Calculated properties

Within r2SCAN meta-GGA, MoPr₂B₂O₉ [P-1, no. 2] (remark: 4f levels left out) is found to have an energy above hull of 0.0 meV/atom and a density of 4.99 g/cm³.
Experimentally, PbZrF6 (Cmme) has a density of 5.9 g/cm³. lead hexafluorozirconate [Fm-3m, no. 225] was studied in r2SCAN meta-GGA, where its energy above hull equals 67 meV/atom, its cohesive energy equals 5.18 eV/atom, its density equals 3.83 g/cm³ and its formation energy with spin-orbit coupling equals -3.409 eV/atom.
Measurements on SrMoO3 (perovskite, Pm-3m) find a density of 6.12 g/cm³ (from unit-cell volume). SrMoO3 [P-1] was studied in r²SCAN+U, where its energy above hull equals 0.0 meV/atom and its density equals 5.99 g/cm³.
Experiment gives Pb5(PO4)3Cl (P63/m) a density of 7.04 g/cm³ (pyromorphite). Within r2SCAN meta-GGA, Pb5(PO4)3Cl [P63/m] is found to have an energy above hull of 0.0 meV/atom, a cohesive energy of 4.88 eV/atom, a density of 7.06 g/cm³ and a formation energy with spin-orbit coupling of -1.959 eV/atom.
Rb3Ac2US6 [C2/m] was studied in r²SCAN+rVV10, where its energy above hull equals 10 meV/atom, its cohesive energy equals 4.92 eV/atom, its density equals 5.04 g/cm³ and its formation energy with spin-orbit coupling equals -2.019 eV/atom.
C₁₆H₁₅Br₃S₂ [P-1, no. 2] was studied in r²SCAN+rVV10, where its energy above hull equals 137 meV/atom, its cohesive energy equals 4.71 eV/atom and its density equals 2.03 g/cm³.
PdCdNa₂Cl₆ [P1, no. 1] was studied in r²SCAN+rVV10, where its energy above hull equals 64 meV/atom, its cohesive energy equals 3.03 eV/atom and its density equals 3.30 g/cm³.
Within r²SCAN+rVV10, HgAgCsS₂ [Cmme, no. 67] is found to have an energy above hull of 33 meV/atom, a cohesive energy of 2.79 eV/atom, a density of 6.03 g/cm³ and a formation energy with spin-orbit coupling of -0.628 eV/atom.
U₂CeO₇ [C2/m, no. 12] was studied in r²SCAN+U, where its energy above hull equals 62 meV/atom and its density equals 9.02 g/cm³.
Within r²SCAN+rVV10, C₂₁H₁₄N₄ [P-1, no. 2] is found to have an energy above hull of 359 meV/atom, a cohesive energy of 5.29 eV/atom and a density of 1.29 g/cm³.
Within r²SCAN+rVV10, NpOCl₃ [P4₂/mnm, no. 136] is found to have an energy above hull of 65 meV/atom, a cohesive energy of 4.58 eV/atom, a density of 4.67 g/cm³ and a formation energy with spin-orbit coupling of -2.265 eV/atom.
SbSe₂H [Pnma, no. 62] was studied in r²SCAN+rVV10, where its energy above hull equals 0.0 meV/atom, its cohesive energy equals 2.83 eV/atom, its density equals 5.09 g/cm³ and its formation energy with spin-orbit coupling equals -0.192 eV/atom.
CaBaNa₂Cl₆ [R3, no. 146] was studied in r²SCAN+rVV10, where its energy above hull equals 57 meV/atom, its cohesive energy equals 4.01 eV/atom and its density equals 2.62 g/cm³.
Within r²SCAN+U, NpUO₄ [R-3m, no. 166] is found to have an energy above hull of 7 meV/atom and a density of 11.04 g/cm³.
Within r²SCAN+rVV10, PdC10N2H10Cl2 [P-1] is found to have an energy above hull of 235 meV/atom, a cohesive energy of 4.81 eV/atom and a density of 2.05 g/cm³.
Sn₂HfRa₃O₉ [P-3m1, no. 164] was studied in r2SCAN meta-GGA, where its energy above hull equals 0.0 meV/atom, its cohesive energy equals 5.64 eV/atom, its density equals 9.30 g/cm³ and its formation energy with spin-orbit coupling equals -2.775 eV/atom.
Cs3Sb2Br9 [P-3m1] was studied in r²SCAN+rVV10, where its energy above hull equals 0.0 meV/atom, its cohesive energy equals 2.87 eV/atom, its density equals 4.41 g/cm³ and its formation energy with spin-orbit coupling equals -1.342 eV/atom.
Within r²SCAN+rVV10, C₄HN₅ [P2₁/c, no. 14] is found to have an energy above hull of 453 meV/atom, a cohesive energy of 5.34 eV/atom and a density of 1.64 g/cm³.
Sr3Sn2O7 [Cmcm] was studied in r2SCAN meta-GGA, where its energy above hull equals 1 meV/atom, its cohesive energy equals 5.22 eV/atom, its density equals 5.97 g/cm³ and its formation energy with spin-orbit coupling equals -2.570 eV/atom.
C₁₆H₁₄O₂S [P-1, no. 2] was studied in r²SCAN+rVV10, where its energy above hull equals 176 meV/atom, its cohesive energy equals 5.11 eV/atom and its density equals 1.42 g/cm³.
K2ReF7 [C2/c] was studied in r2SCAN meta-GGA, where its energy above hull equals 30 meV/atom, its cohesive energy equals 4.28 eV/atom, its density equals 4.30 g/cm³ and its formation energy with spin-orbit coupling equals -2.733 eV/atom.
OsY₂NaO₆ [P2₁/c, no. 14] was studied in r2SCAN meta-GGA, where its energy above hull equals 14 meV/atom, its cohesive energy equals 6.11 eV/atom, its density equals 6.59 g/cm³ and its formation energy with spin-orbit coupling equals -2.660 eV/atom.
Within r2SCAN meta-GGA, EuZrSi3O9 [P-6c2] is found to have an energy above hull of 12 meV/atom, a cohesive energy of 6.63 eV/atom and a density of 4.09 g/cm³.
Within r²SCAN+U, Co₂Gd₂SrO₇ [P2₁, no. 4] is found to have an energy above hull of 38 meV/atom and a density of 7.21 g/cm³.
Experimentally, BaWO4 (I41/a) has a formation enthalpy of -407 kcal/mol, or -2.94 eV/atom (298 K). Experimentally, BaWO4 (tetragonal, I41/a) has a density of 6.35 g/cm³. barium tungstate [I4₁/amd, no. 141] was studied in r2SCAN meta-GGA, where its energy above hull equals 42 meV/atom, its cohesive energy equals 6.39 eV/atom, its density equals 5.53 g/cm³ and its formation energy with spin-orbit coupling equals -2.825 eV/atom.
TiCu₂S₃ [P2₁/m, no. 11] was studied in r²SCAN+rVV10, where its energy above hull equals 80 meV/atom, its cohesive energy equals 4.58 eV/atom and its density equals 4.20 g/cm³.
RhFrF₆ [R-3, no. 148] was studied in r2SCAN meta-GGA, where its energy above hull equals 0.0 meV/atom, its density equals 5.00 g/cm³ and its formation energy with spin-orbit coupling equals -2.068 eV/atom.
Pu₃Br₃Cl₅ [P-62m, no. 189] was studied in r²SCAN+rVV10, where its energy above hull equals 93 meV/atom, its cohesive energy equals 4.22 eV/atom, its density equals 5.06 g/cm³ and its formation energy with spin-orbit coupling equals -2.146 eV/atom.
Within r²SCAN+rVV10, RbNaMg2Br6 [C2/c] is found to have an energy above hull of 96 meV/atom, a cohesive energy of 3.15 eV/atom and a density of 3.09 g/cm³.
Within r²SCAN+rVV10, C₁₄H₁₂BNO₈ [P-1, no. 2] is found to have an energy above hull of 191 meV/atom, a cohesive energy of 5.29 eV/atom and a density of 1.63 g/cm³.
In experiments on HgN3 (P21/c), the formation enthalpy is 594.1 kJ/mol for Hg2(N3)2 (298 K). mercurous azide [P2₁/c, no. 14] was studied in r²SCAN+rVV10, where its energy above hull equals 567 meV/atom, its cohesive energy equals 3.25 eV/atom, its density equals 6.39 g/cm³ and its formation energy with spin-orbit coupling equals 0.535 eV/atom.
Within r²SCAN+U, Ni3VSb2(PO4)6 [R3] is found to have an energy above hull of 122 meV/atom, a density of 3.78 g/cm³ and a formation energy with spin-orbit coupling of -2.041 eV/atom.